First-principles data

SrMg11Pd (space group C2/m) was studied in DFT (r2SCAN), where its enthalpy of formation equals -0.14 eV per atom. Within DFT (r2SCAN), Ca2LaZn9 (space group R-3m) is found to have a width of the hyperbolic frequency range of 0.00 eV and a mean interband ε″ (800–2500 nm) of 51. Within DFT (r2SCAN), MgHf6In (space group P4/mmm) is found to have a modulus of elasticity in shear of 59.9 GPa, an elastic modulus (E) of 150 GPa, a Poisson's coefficient ν of 0.25, a D_calc of 11.7 g cm⁻³, a bulk modulus B of 101 GPa and an A^U of 0.23. Na2AgBr3 (space group Immm) was studied in r2SCAN+rVV10 shifted to the HSE06 gap, where its n(0) equals 1.85, its high-frequency relative permittivity equals 3.42, its index of refraction n for 589 nm light equals 1.89, its long-wavelength birefringence equals 0.028, its birefringence Δn at 589 nm equals 0.036 and its V-number equals 29.